| Crystal | Symmetry | Theory | Shortest distance from H to its first shell of neighbours [Å] | Longest distance from H to its first shell of neighbours [Å] |
|---|---|---|---|---|
| monoclinic C10H6O6 | C2/c | HSE06+D3 | 1.009 | 1.077 |